Computed values

Ca5Ni9P7 in P-6, hexagonal, (10-10)-oriented surface / r2SCAN meta-GGA / F adsorption energy (r2SCAN): -2.791 eV